DFT results

[r2SCAN] NbHf5C5 in C2/m: Vzz at the Nb nucleus = 2.67 ×10²¹ V/m², EFG asymmetry (Nb) = 0.75, absolute value of eQV_zz/h at the niobium nucleus = 20.7 MHz, maximum niobium nuclear quadrupole resonance (NQR) frequency = 3.28 MHz
[r2SCAN] Au2HgF8 in P4/mcc: Vzz at the F nucleus = 22.0 ×10²¹ V/m², EFG asymmetry (F) = 0.23
[r2SCAN] YPd2Si in Pnma: Vzz at the Si nucleus = 1.85 ×10²¹ V/m², EFG asymmetry (Si) = 0.78
[r2SCAN+rVV10] Sn4GeTe4Se in R3m: Vzz at the Ge nucleus = -0.79 ×10²¹ V/m², EFG asymmetry (Ge) = 0.00, absolute value of eQV_zz/h at the germanium nucleus = 3.74 MHz, maximum germanium nuclear quadrupole resonance (NQR) frequency = 0.624 MHz, Vzz at the Se nucleus = -7.53 ×10²¹ V/m², EFG asymmetry (Se) = 0.00
[r2SCAN] Ta3Zr4 in P6/mmm: Vzz at the Ta nucleus = -16.4 ×10²¹ V/m², EFG asymmetry (Ta) = 0.45, absolute value of eQV_zz/h at the tantalum nucleus = 1257 MHz, maximum tantalum nuclear quadrupole resonance (NQR) frequency = 264 MHz
[r2SCAN] CuNaO2 in C2/m: Vzz at the Na nucleus = 1.58 ×10²¹ V/m², EFG asymmetry (Na) = 0.17, absolute value of eQV_zz/h at the sodium nucleus = 3.96 MHz, maximum sodium nuclear quadrupole resonance (NQR) frequency = 1.99 MHz, Vzz at the Cu nucleus = -13.8 ×10²¹ V/m², EFG asymmetry (Cu) = 0.21
[r2SCAN] Bi2MgO4 in P42/mbc: Vzz at the Bi nucleus = -65.4 ×10²¹ V/m², EFG asymmetry (Bi) = 0.12, absolute value of eQV_zz/h at the bismuth nucleus = 668 MHz, maximum bismuth nuclear quadrupole resonance (NQR) frequency = 111 MHz, Vzz at the Mg nucleus = -0.49 ×10²¹ V/m², EFG asymmetry (Mg) = 0.42
[r2SCAN] Y2RhZn2 in C2/c: Vzz at the Y nucleus = 5.13 ×10²¹ V/m², EFG asymmetry (Y) = 0.98, Vzz at the Rh nucleus = -4.11 ×10²¹ V/m², EFG asymmetry (Rh) = 0.02, Vzz at the Zn nucleus = 4.32 ×10²¹ V/m², EFG asymmetry (Zn) = 0.83